DFT results

## AgAlSiTe4 (I-4), Te vacancy
the study of a defect in DD-RSH-CAM (with r2SCAN+rVV10's lattice and size correction) results
donor level below the CBM (DD-RSH-CAM): 1.44 eV
EA − E_VBM of the defect (DD-RSH-CAM): 1.25 eV
energy distance from the anion vacancy's deepest charge transition level to the closer band edge with the DD-RSH-CAM hybrid functional: 0.74 eV